DFT results

## B2NbW in P1, no. 1, P1 order with 60% unlike pairs
r2SCAN meta-GGA results
density: 11.44 g/cm³
mean distance to the nearest neighbour: 2.108 Å
lattice constant a: 5.545 Å
lattice constant b: 5.549 Å
lattice constant c: 6.462 Å

## Fe3CoAl4 in P4/mmm
r2SCAN meta-GGA results
density: 5.66 g/cm³
energy above competing phases: 15 meV/atom
cohesive energy: 4.44 eV/atom
states at Fermi level: 0.23 per eV per atom

## Zr3SiO8 in I-42m
r2SCAN meta-GGA results
density: 5.53 g/cm³
energy above competing phases: 47 meV/atom
cohesive energy: 7.24 eV/atom

## As3Ca2CsMg2 in Pmmm, no. 47
r2SCAN meta-GGA results
density: 3.179 g/cm³
mean distance to the nearest neighbour: 2.924 Å
lattice constant a: 4.581 Å
lattice constant b: 4.996 Å
lattice constant c: 11.10 Å
mean distance from the Ca site to its 4 nearest neighbours: 2.868 Å

## GeO6Ta2 in Cc, no. 9
r2SCAN meta-GGA results
density: 7.74 g/cm³
energy above competing phases: 18 meV/atom
cohesive energy: 6.78 eV/atom

## Co2LaSi2 in Fmmm, no. 69
r2SCAN meta-GGA results
density: 6.479 g/cm³
mean distance to the nearest neighbour: 2.443 Å
mean distance from Si to its 4 nearest neighbours: 2.269 Å

## ClHoO in P4/ncc, no. 130
r2SCAN+rVV10 results
density: 6.14 g/cm³
energy above competing phases: 51 meV/atom

## N2TeZr2 in P2_1/m, no. 11
r2SCAN+D4 results
density: 6.14 g/cm³
energy above competing phases: 6 meV/atom